Calculations on Ti15FeC15N (R-3m) with r2SCAN yield a magnetic moment of 0.00 μB/formula unit.
With r2SCAN, we obtain for hexagonal Laves phase Fe2Sc a magnetic moment of 3.2 μB/formula unit.
With r2SCAN, we obtain for the nickel copper phosphide Ni5CuP4 (I-4m2) a magnetic moment of 0.00 μB/formula unit.
With r2SCAN, we obtain for the gallium zirconium telluride GaZrTe (I4/mmm) a magnetic moment of 0.00 μB/formula unit.
Calculations on CaRuO5 (P1) with r2SCAN (remark: the magnetic order is undecided) yield a magnetic moment of 0.33 μB/formula unit.
With r2SCAN, we obtain for Pt5Ge2 (P4/mmm) a magnetic moment of 0.00 μB/formula unit.
With vdW-DF-C09, we obtain for NaCuMnSe2 (P3m1) (remark: other calculations of this phase find no net moment) a magnetic moment of 5.0 μB/formula unit.
With r2SCAN, we obtain for the cesium tantalum chloride Cs2TaCl6 (Fm-3m) (remark: the magnetic order is undecided) a magnetic moment of 1.00 μB/formula unit.
With r2SCAN+U+rVV10, we obtain for Ba6Ti4O15 (P4/nmm) a magnetic moment of 0.00 μB/formula unit.
Calculations on the strontium cadmium vanadium oxide SrCdVO4 (I4mm) with r2SCAN (remark: another spin order may be lower) yield a magnetic moment of 1.00 μB/formula unit.
Calculations on Cr5B4 (P-4m2) with r2SCAN (remark: the magnetic order is undecided) yield a magnetic moment of 0.00 μB/formula unit.
Calculations on NiTaO4 (Cmmm) with PBEsol (remark: other calculations of this phase find no net moment) yield a magnetic moment of 1.17 μB/formula unit.
With r2SCAN, we obtain for the lead iron vanadium oxide PbFeVO5 (C2/m) a magnetic moment of 0.00 μB/formula unit.
Calculations on La3VSb5 (P63/mcm) with EV93 yield a magnetic moment of 1.59 μB/formula unit.
With r2SCAN, we obtain for intermetallic Sc2Ag3 (I4/mmm) a magnetic moment of 0.00 μB/formula unit.
Calculations on the lithium gold telluride Li4Au2Te3 (P-3m1) with r2SCAN+D4 yield a magnetic moment of 0.00 μB/formula unit.
With rev-vdW-DF2, we obtain for La2O2Te5 (Cmcm) a magnetic moment of 0.00 μB/formula unit.
Calculations on intermetallic Y3Fe8Co (R-3m) with r2SCAN yield a magnetic moment of 18.94 μB/formula unit.
Calculations on intermetallic MnSn6 (Cmcm) with r2SCAN (remark: another spin order may be lower) yield a magnetic moment of 3.66 μB/formula unit.
With r2SCAN+rVV10, we obtain for the lanthanum tin selenide La12Sn5Se28 (P1) a magnetic moment of 0.00 μB/formula unit.
With r2SCAN+D3, we obtain for AlB2-type manganese diboride (remark: in its own antiferromagnetic order) a magnetic moment of 0.00 μB/formula unit.
Calculations on the copper cobalt iodide Cu2CoI4 (Fmm2) with HSE06 yield a magnetic moment of 0.00 μB/formula unit.
With r2SCAN+U, we obtain for GeV2O6 (P42/mnm) a magnetic moment of 0.00 μB/formula unit.
Calculations on intermetallic ZrMoMn (Cmcm) with r2SCAN yield a magnetic moment of 0.00 μB/formula unit.
With r2SCAN, we obtain for Ca2EuZn2Ga (I4/mmm) (remark: another spin order may be lower) a magnetic moment of 7.1 μB/formula unit.
Calculations on PdGeO4 (Cmmm) with r2SCAN yield a magnetic moment of 0.00 μB/formula unit.
With r2SCAN, we obtain for intermetallic VPd4Pt3 (Pmmn) a magnetic moment of 0.00 μB/formula unit.
With r2SCAN, we obtain for the rubidium platinum selenide Rb2Pt3Se4 (Fmmm) a magnetic moment of 0.00 μB/formula unit.
Calculations on Ni4Ga3Ge (R3) with PBEsol yield a magnetic moment of 0.00 μB/formula unit.
Calculations on In3Bi2O4F7 (Aem2) with r2SCAN+rVV10 yield a magnetic moment of 0.00 μB/formula unit.
Calculations on intermetallic Ba2AgBi (Cmcm) with r2SCAN+rVV10 yield a magnetic moment of 0.00 μB/formula unit.
Calculations on the titanium iron silicide Ti2FeSi2 (C2/m) with r2SCAN yield a magnetic moment of 0.00 μB/formula unit.